First-principles data

RPA+ on r²SCAN's orbitals gives Be migration by the interstitial mechanism in BAs (zinc-blende, charge +2) (remark: this method missed its lab check) a 3D migration barrier of 1.17 eV.
RPA+ on r²SCAN's orbitals predicts that F migration by the vacancy mechanism in RbF (rock-salt, charge +1) has a migration barrier for a nearest-neighbor hop of 3.99 Å of 0.65 eV.
r2SCAN meta-GGA gives S_i migration in yttrium oxide (bixbyite, q=+2) (remark: this method missed its lab check) a 3D migration barrier of 1.25 eV.
HSE06 hybrid DFT gives Cr migration by the interstitial mechanism in HfO2 (space group Pca21) (polar orthorhombic, charge +3, unpaired electrons: 3) a migration barrier E_m in the [0 0 1] direction of 3.46 eV.
HSE06 hybrid DFT predicts that Zn migration by the interstitial mechanism in Al2O3 (θ-phase, charge +2) (remark: this method missed its lab check) has an activation energy for migration along [0 1 0] of 1.00 eV.
HSE06 hybrid DFT predicts that Sb migration by the interstitial mechanism in HfSiO4 (space group I41/amd) (zircon-type, charge -1) has a migration barrier E_m in the [0 0 1] direction of 0.57 eV.
r²SCAN+rVV10 on a learned potential's paths gives Ba migration by the vacancy mechanism in BaPdAs (space group P-6m2) (path: the easiest) a barrier height for migration of 1.48 eV.
HSE06 on a learned potential's paths gives Y_i migration in pyrochlore Mn2Y2O7 (ion charge: 3, path: the easiest) a barrier height for migration of 5.20 eV.
r2SCAN meta-GGA predicts that Ar migration by the interstitial mechanism in GaP (zinc-blende, charge 0) has a 3D migration barrier of 0.86 eV.
r2SCAN meta-GGA predicts that In migration by the interstitial mechanism in ZnSe (space group F-43m) (zinc-blende, charge +1) has a 3D migration barrier of 0.48 eV.
HSE06 hybrid DFT predicts that Mn_i migration in silicon carbide (4H, q=+2, unpaired electrons: 5) (remark: this method missed its lab check) has an energy barrier for diffusion within the (0 0 1) plane of 2.20 eV.
HSE06 hybrid DFT predicts that diffusion of Zr-site Ga via Zr vacancies in monoclinic zirconia (space group P21/c, #14) (monoclinic, q=-5) (remark: The guest and the vacancy have formal charges of one sign, so they may repel, and be kept together only by the definition) has a migration barrier E_m in the [0 1 0] direction of 2.60 eV and a peak energy of the highest guest-atom jump of 1.27 eV.
r2SCAN meta-GGA predicts that Ar_i migration in SiGe (ordered zinc-blende, q=0) has a 3D migration barrier of 1.36 eV.
HSE06 on a learned potential's paths predicts that O migration by the vacancy mechanism in LaCrOS2 (space group Pnma) (charge: -2, path: the easiest) has a barrier height for migration of 1.29 eV.
r2SCAN meta-GGA predicts that Ag_i migration in monoclinic IGZO (space group P2/m, #10) (ordered crystalline, q=+1) has a migration barrier E_m in the [0 1 0] direction of 0.38 eV, an activation barrier for migration along the (0 0 1) plane (upper bound) of 0.54 eV and an upper bound for the barrier height of long-range 3-D migration of 3.19 eV.
HSE06 hybrid DFT gives Fe migration by the interstitial mechanism in SnO (tetragonal, charge +1, unpaired electrons: 3) (remark: this method missed its lab check) an energy barrier for diffusion within the (0 0 1) plane of 0.44 eV.
HSE06 hybrid DFT predicts that Au_i migration in cubic cuprous oxide (space group Pn-3m, #224) (cuprite, q=-1) (remark: The lowest form's or the saddle's largest moves, in the smaller cell and then in HSE06, add up to over 0.8 Å, so HSE06's value is less sure) has a 3D migration barrier of 0.71 eV.
r²SCAN on a learned potential's paths gives Hf vacancy diffusion in tetragonal Hf3GeO8 (space group I-42m, #121) (ion charge: 4, path: the easiest) a barrier height for migration of 2.87 eV.
r²SCAN+rVV10 on a learned potential's paths predicts that S migration by the vacancy mechanism in galena (PbS) (space group Fm-3m) (charge: -2, path: the easiest) has a barrier height for migration of 1.56 eV.
HSE06 hybrid DFT predicts that diffusion of Si-site N via Si vacancies in cubic silicon (space group Fd-3m, #227) (diamond-cubic, q=0, unpaired electrons: 1) (remark: The program warned of excitonic_instability at the lowest form or on the highest hop, so an electronic state may not be the lowest) has a 3D migration barrier of 3.28 eV and a peak energy of the highest guest-atom jump of 3.28 eV.